| Compound | Symmetry | Method | Result |
|---|---|---|---|
| EuPdIn$_{2}$ | Cmcm | DFT (r2SCAN) | Eu-5d N(E$_{F}$) per eV per Eu atom 0.42; Eu-4f N(E$_{F}$) per eV per Eu atom 0.75; Pd-4d N(E$_{F}$) per eV per Pd atom 0.15; In-5s N(E$_{F}$) per eV per In atom 0.057; In-5p N(E$_{F}$) per eV per In atom 0.40 |
| CdGaPS | R3m | HSE06+D3 | average volume per atom 22 Å³/atom |